r2SCAN+SOC gives orthorhombic VMoP2 (Pmc2_1, orthorhombic) a heat of formation of -0.76 eV per atom. r2SCAN + spin-orbit coupling predicts that mobile electrons in cubic Sr3LaP3 (P2_13, cubic) has a largest ratio of power factor to scattering time at 300 K of 11 ×10¹⁰ W/(m K² s), a largest ratio of power factor to scattering time at 600 K of 25 ×10¹⁰ W/(m K² s) and a largest ratio of power factor to scattering time at 900 K of 30 ×10¹⁰ W/(m K² s). DFT-r2SCAN gives orthorhombic CoAlSi (Pnma, orthorhombic) a calculated energy gap of 0.00 eV. r2SCAN+rVV10 predicts that orthorhombic SiH2ClF (Cmc2_1, orthorhombic) has an E_above_hull of 18 meV atom⁻¹, a cohesive energy per atom of 3.56 eV per atom and a density of 1.77 g/cc.